Ni6Ge2Sb (P-62m); r2SCAN meta-GGA; electron occupation of the 3d subshell per nickel atom 8.9; centre of gravity of the occupied Ni 3d states with respect to the Fermi energy -2.00 eV; electron occupation of the 4s subshell per germanium atom 1.5; centre of gravity of the occupied Ge 4s states with respect to the Fermi energy -9.77 eV; electron occupation of the 4p subshell per germanium atom 3.1; centre of gravity of the occupied Ge 4p states with respect to the Fermi energy -4.52 eV
Li2PbSiSe3S (Cm); r2SCAN meta-GGA; electron occupation of the 3p subshell per sulfur atom 4.8; centre of gravity of the occupied S 3p states with respect to the top of the valence band -2.49 eV
Fe6O5F7 (P1); r2SCAN+U; electron occupation of the 3d subshell per iron atom 5.7; centre of gravity of the occupied Fe 3d states with respect to the top of the valence band -6.20 eV; electron occupation of the 2p subshell per oxygen atom 5.2; centre of gravity of the occupied O 2p states with respect to the top of the valence band -3.37 eV; electron occupation of the 2p subshell per fluorine atom 5.7; centre of gravity of the occupied F 2p states with respect to the top of the valence band -5.76 eV
BaSrZn3 (Cmcm); r2SCAN+rVV10; electron occupation of the 5p subshell per barium atom 6.0; centre of gravity of the occupied Ba 5p states with respect to the Fermi energy -14.19 eV; electron occupation of the 3d subshell per zinc atom 10; centre of gravity of the occupied Zn 3d states with respect to the Fermi energy -7.33 eV
Y2CClF (P3m1); r2SCAN+rVV10; electron occupation of the 2p subshell per fluorine atom 5.5; centre of gravity of the occupied F 2p states with respect to the top of the valence band -6.41 eV
LaScPt2 (Amm2); r2SCAN meta-GGA; electron occupation of the 5d subshell per platinum atom 9.0; centre of gravity of the occupied Pt 5d states with respect to the Fermi energy -3.44 eV
C30H28Cu2N6O12 (P-1); r2SCAN+rVV10; electron occupation of the 2p subshell per nitrogen atom 3.7; centre of gravity of the occupied N 2p states with respect to the top of the valence band -5.84 eV; electron occupation of the 1s subshell per hydrogen atom 0.6; centre of gravity of the occupied H 1s states with respect to the top of the valence band -6.69 eV; electron occupation of the 3d subshell per copper atom 9.3; centre of gravity of the occupied Cu 3d states with respect to the top of the valence band -1.96 eV
AcAl(PO4)2 (C2/m); r2SCAN meta-GGA; electron occupation of the 3p subshell per phosphorus atom 1.1; centre of gravity of the occupied P 3p states with respect to the top of the valence band -5.21 eV; electron occupation of the 2p subshell per oxygen atom 5.0; centre of gravity of the occupied O 2p states with respect to the top of the valence band -2.86 eV